Crystal; Symmetry; Functional; Remark; Total spin moment [μB/formula unit]
colusite CrCu13Ge3S16; -; r2SCAN meta-GGA; -; 0.65
Ni2PtCo; P4/mmm; r2SCAN meta-GGA; -; 4.06
RuHfSr2O6; C2/m; r2SCAN meta-GGA; another spin order may be lower; 2.0
NbRuBa2O6; P4/mmm; WC; another spin order may be lower; 0.97